Calculated properties

Within r2SCAN and r2SCAN+rVV10, InSn(BF4)F2 (C2) is found to have a maximum clamped-ion Pockels coefficient of 2.08 pm/V. LaTiO2N (I212121) was studied in r²SCAN, where its maximum clamped-ion Pockels coefficient equals 0.76 pm/V.